Simulation summary

AgZnGa (#107) by DFT (r2SCAN) → average net Bader charge per Ag atom -0.32 e, average net Bader charge per Zn atom 0.20 e, average net Bader charge per Ga atom 0.12 e
xieite (iron(II) chromite) by hybrid DFT (HSE06) → ε_inf 5.39, index of refraction 2.32, birefringence Δn 0.069, reflectance R (hν < E_g) 0.158, clamped-ion polarisability 9.51 Å³ per formula unit [experimental value: FeCr2O4 (chromite, Fd-3m): refractive index 2.16 (at 589 nm, cubic)]
MnFeO(BO₃) (#62) by r2SCAN+U → C11 267 GPa, C12 99.8 GPa, C13 121 GPa, C22 218 GPa, C23 91.8 GPa, C33 260 GPa
MgHg₂Te₃ (#164) by mBEEF → formation energy -0.3 eV per atom
L12 YbTl₃, (111) slab, t_film = 10.9 Å by HSEsol (remark: doubtful) → near-Fermi-level density of states (DOS, window half-width ≈ 0.2 eV) 0.440 states/eV per atom
FePd₆Bi (#123) by DFT (r2SCAN) → bulk modulus K 160 GPa
Cs₃MnBr₅ (#140) by hybrid DFT (HSE06) → ε_inf 2.82, index of refraction 1.68, birefringence Δn 0.005, reflectance R (hν < E_g) 0.064, clamped-ion polarisability 31.1 Å³ per formula unit
Na₄ReN₃ (#9) by hybrid DFT (HSE06) → computed bandgap energy 3.7 eV
MnCr2VO6 (P1) by r2SCAN+U → effective valence band density of states (300 K) 1.5e+20 per cm³, separation of the two highest valence bands in the VBM spin channel 0.52 eV, splitting between the highest spin-up and highest spin-down valence states 0.89 eV
BaSn₂O₃ (#15) by hybrid DFT (HSE06) → computed direct band gap 2.19 eV, computed SOC-corrected band gap 1.72 eV, computed lowest direct bandgap including spin-orbit interaction 2.19 eV
Sr2Cd2SiGe (P4mm), on the lattice of Sr2Mg2SiGe by DFT-LDA → near-Fermi-level density of states (DOS, window half-width ≈ 0.2 eV) 0.207 states/eV per atom
Sr₈GaRh₃O₁₆ (#121) by DFT (r2SCAN) → computed bandgap energy 0.0 eV
Ti2RhIr (Cmmm) by DFT (r2SCAN) → C11 357 GPa, C12 176 GPa, C13 141 GPa, C22 328 GPa, C23 174 GPa, C33 364 GPa
Ag₂GaAlO₄ (#164), p-type transport by r2SCAN with spin–orbit coupling → S (600 K, doping 1e+18 cm⁻³) 841 uV/K, S (600 K, doping 1e+19 cm⁻³) 642 uV/K, S (600 K, doping 1e+20 cm⁻³) 444 uV/K, S (600 K, doping 1e+21 cm⁻³) 245 uV/K
HfNb3Mo2N6 (P3m1) by r2SCAN+SOC → formation energy -1.0 eV per atom
Tl₂CuI₃ (#58) by r2SCAN+rVV10 shifted to the HSE06 gap → index of refraction for a-polarized light (589 nm) 2.68, refractive index n along [010] at λ = 589 nm 2.61, RI at 589 nm (along c) 2.61